Computed values

Task: estimate the r²SCAN result for Fr2LuAgI3Br3 (#42).
Answer: cell volume V (40 atoms) 1584 Å³ and volume per atom 39.59 Å³

Task: estimate the r²SCAN result for NaCrSe2 (#166).
Answer: unit cell volume (hexagonal axes) 247.7 Å³, number of formula units Z 3 and volume per atom 20.64 Å³